First-principles data

According to r2SCAN+D3(BJ), CdAlBiSe [R3m] has a unit cell volume (hexagonal axes) of 358.2 Å³ and a number of formula units Z of 3.
According to HISS+SOC, BaMgPt2In [F222] has a unit cell volume (20 atoms) of 466.8 Å³.
At the r2SCAN level, Pt4Ge5 [P63/mmc] shows a unit cell volume of 327.6 Å³ and a number of formula units Z of 2.
At the PBEsol level, rock-salt ScN [Fm-3m] shows a unit cell volume of 89.02 Å³ and a number of formula units Z of 4.
According to r2SCAN+rVV10, Cu2CdIn2Se5 [Cm] has a unit cell volume (20 atoms) of 501.0 Å³.
According to TM, CaPdPO6 [P312] has a unit cell volume (9 atoms) of 103.2 Å³.
According to rev-vdW-DF2, GeSi4C4Sn [P3m1] has a unit cell volume of 134.1 Å³ and a number of formula units Z of 1.
According to SevenNet-0 (machine-learned potential), NaAg2Br2I [P3m1] has a unit cell volume (Z = 1) of 165.6 Å³ and a volume per atom of 27.60 Å³.
At the PET-OMat (a learned potential that was trained on PBE), at its own relaxed structure and not DFT's level, LuCo3 [R-3m] shows a unit cell volume (hexagonal axes) of 499.3 Å³ and a number of atoms in the cell of 36.
At the r2SCAN+D3(BJ)-ATM level, ZnVGe [P4/nmm] shows a unit cell volume (Z = 2) of 88.26 Å³.
According to LDA, SnSb2Te4 [R-3m] has a unit cell volume (hexagonal axes) of 643.7 Å³ and a number of atoms in the cell of 21.
At the r2SCAN+rVV10 level, Mg38O38S3 [P2] shows a unit cell volume (79 atoms) of 782.1 Å³.
According to HSE06, FrBaF3 [R3c] has a unit cell volume (hexagonal axes, Z = 6) of 773.5 Å³.
According to HSE12s, TiNbMo3Al [Amm2] has a unit cell volume of 187.6 Å³ and a number of formula units Z of 2.
At the r2SCAN level, Ru6In5Sn [Cmmm] shows a unit cell volume of 395.4 Å³ and a number of atoms in the cell of 24.
According to r2SCAN, CaMgMn2O4 [R-3m] has a unit cell volume (hexagonal axes) of 266.6 Å³ and a number of atoms in the cell of 24.
According to PBE, Cd2SeTe [P3m1] has a unit cell volume of 132.3 Å³ and a number of formula units Z of 1.
According to r2SCAN+D3(BJ), C6H4F4Br2N2 [P-1] has a unit cell volume (Z = 1) of 239.8 Å³.
At the PBEsol level, Sc3ZrRu4 [C2/m] shows a unit cell volume (Z = 4) of 515.3 Å³.
According to PBEsol, Pd2CoNiGe2 [P-4m2] has a unit cell volume (Z = 1) of 79.40 Å³ and a volume per atom of 13.23 Å³.
At the PBEsol+D3(BJ) level, ordered Mg0.75Zn0.25O [Pm-3m] shows a unit cell volume (8 atoms) of 74.55 Å³.
According to HSE06+D3, Sc2Te2ClBr [Cm] has a unit cell volume of 419.0 Å³, a number of formula units Z of 2 and a volume per atom of 34.92 Å³.
According to PBE+U, BiFe7O12 [Cm] has a unit cell volume of 437.2 Å³ and a number of formula units Z of 2.
At the PBEsol level, HfMoN2 [P-6m2] shows a unit cell volume of 49.42 Å³, a number of atoms in the cell of 4 and a volume per atom of 12.36 Å³.
According to r2SCAN, CaMnFeHfO6 [P21] has a unit cell volume of 216.0 Å³ and a number of formula units Z of 2.
At the r2SCAN level, ScNb2B4C [R-3m] shows a unit cell volume (hexagonal axes) of 239.3 Å³ and a number of formula units Z of 3.
At the optB88-vdW level, EuB6 [Pm-3m] shows a unit cell volume (7 atoms) of 71.54 Å³.
At the HSE06 level, GaNbO4 [I-4] shows a unit cell volume (12 atoms) of 297.5 Å³.
According to r2SCAN, CoPt2O [C2/m] has a unit cell volume of 210.2 Å³ and a number of atoms in the cell of 16.
According to PBEsol, tetragonal LaOF has a unit cell volume (Z = 2) of 93.03 Å³.
At the PET-OMAD-S+D3(BJ) (machine-learned potential) level, InAlAs2 [R3m] shows a unit cell volume (hexagonal axes) of 296.4 Å³, a number of formula units Z of 3 and a volume per atom of 24.70 Å³.
According to BEEF-vdW, vacancy-ordered double perovskite Rb2TeBr6 [Fm-3m] has a unit cell volume of 1404 Å³ and a number of formula units Z of 4.